Computed values

- MnCo2B4 (space group Immm), spins up-up-down-down: HISS (remark: doubtful: it includes the strain energy of another functional's geometry) energy relative to the parallel start -13.24 meV per Mn atom